[DFT-r2SCAN] Y₂PtTl (P2₁/m, no. 11): unit cell volume (8 atoms) = 198.8 Å³
[MACE-MPA-0 (machine-learned potential)] Pb2SSe (R-3m): cell volume (hexagonal axes) = 344.6 Å³, number of formula units Z = 3